Calculations on PdGdH4 [Cmcm, orthorhombic] with DFT-r2SCAN yield a hull distance of 4 meV/atom, a crystal binding energy relative to isolated atoms of 3.41 eV/atom, a DOS at E_F of 0.14 per eV per atom, an unenhanced Sommerfeld coefficient γ of 1.92 mJ/(mol K²) and a mass density of 7.75 g/cm3.
With DFT-r2SCAN, we obtain for Ga2Se2S [Cc, monoclinic] a 50 K vibrational entropy of 21.0 J/(mol K), a 100 K vibrational entropy of 60.5 J/(mol K), a 200 K vibrational entropy of 124.5 J/(mol K), a 298 K vibrational entropy of 168.5 J/(mol K), a 600 K vibrational entropy of 252.0 J/(mol K) and a 1000 K vibrational entropy of 315.0 J/(mol K).